First-principles data

Within DFT-HSE06, tetragonal MgPt<sub>6</sub>Al in P4/mmm is found to have a unit cell volume (Z = 1) of 118.5 Å³.

Within DFT-HSE06, rhombohedral InGa<sub>3</sub>Al<sub>4</sub>N<sub>8</sub> in R3m is found to have a unit cell volume (hexagonal axes) of 545.0 Å³ and a number of formula units Z of 3.